Computed values

PBEsol run on orthorhombic Ba₃Au₄Sn₄ [Immm] finished: volume of the conventional unit cell (22 atoms) = 626.3 Å³
PBEsol run on monoclinic Sn₇C [Pm] finished: volume of the unit cell = 232.8 Å³, number of formula units Z = 1